Computed values

the study of adsorption in HSE06 (starting from r2SCAN's structures) predicts that the (001) surface of W2AlSi3 (P4mm) has an adsorption energy of O by HSE06 of -1.084 eV.